Calculated properties

Formula; Space group; Case; Method; Remark; E_form [eV]
Zn3SSeTe; Pm; neutral Se monovacancy (V_Se) (site 1 of 2), 24-atom cell, from the pure elements; GGA-PBEsol; -; 3.29
Mg15Mn; P-6m2; neutral Mg vacancy (site 3 of 5), 48-atom cell, Mg-rich; r2SCAN meta-GGA; doubtful: it includes the strain energy of another functional's geometry; 0.95
ordered Sc0.5In0.5N; Pmmm; neutral N monovacancy (V_N) (next to 6 In), 24-atom cell, from the pure elements; HSE06 hybrid DFT; doubtful: it includes the strain energy of another functional's geometry; 2.13
eta-Ni2Ti4O; -; neutral Ti monovacancy (V_Ti), site 48f at 0.44 0.12 0.12, Ti-rich; r2SCAN meta-GGA; -; 2.71
SnSi13; I-4m2; neutral interstitial Si (Si_i), 28-atom cell, Sn-rich; optB88-vdW; doubtful: it includes the strain energy of another functional's geometry; 3.63
TiLu2O5; Pnma; neutral Lu monovacancy (V_Lu), site 4c at 0.14 0.25 0.56, Lu-rich; r2SCAN meta-GGA; -; 13.95
Ta3HfC4; I4/mmm; neutral C monovacancy (V_C) (next to 1 Hf and 5 Ta), 32-atom cell, from the pure elements; r2SCAN meta-GGA; -; 1.09
Al2SSe2; Imm2; neutral Se monovacancy (V_Se), 45-atom cell, from the pure elements; HSE06 hybrid DFT; -; 3.94
Ti2CrIr; P4/mmm; neutral Ir-on-Cr antisite, 32-atom cell, from the pure elements; r2SCAN+rVV10; doubtful: it includes the strain energy of another functional's geometry; -3.30
ordered AlP0.25As0.25Sb0.5; I-4; neutral Al monovacancy (V_Al), 40-atom cell, from the pure elements; HSE06 hybrid DFT; doubtful: it includes the strain energy of another functional's geometry; 4.12
Ta3Nb2Mo2P7; P3m1; neutral P vacancy (site 6 of 7), 42-atom cell, from the pure elements; HSE06 hybrid DFT; doubtful: it includes the strain energy of another functional's geometry; 4.72
Ca8As5Se; I-4; neutral Ca monovacancy (V_Ca) (site 1 of 2), 28-atom cell, from the pure elements; r2SCAN meta-GGA; -; 3.57
Bi2AuTe; R-3m; neutral Au antisite on the Bi site (Au_Bi), 28-atom cell, from the pure elements; vdW-DF; doubtful: it includes the strain energy of another functional's geometry; -0.33
HfZrS3Te; P-3m1; neutral S-on-Hf antisite, 36-atom cell, from the pure elements; r2SCAN meta-GGA; doubtful: it includes the strain energy of another functional's geometry; 7.33
Ag2Pd9Mo; P4/mmm; neutral Pd monovacancy (V_Pd) (site 1 of 4), 24-atom cell, from the pure elements; HSE06 hybrid DFT; doubtful: it includes the strain energy of another functional's geometry; 1.60
Ti3C2N; Immm; neutral C monovacancy (V_C), C-rich; r2SCAN meta-GGA; -; 0.84